Calculated properties

Pnma TiSi(001) on F-43m BeTe(110)
functional: r²SCAN+rVV10
remark: this method failed a lab check: work of separation
ideal work of separation (W_sep): 0.65 J/m2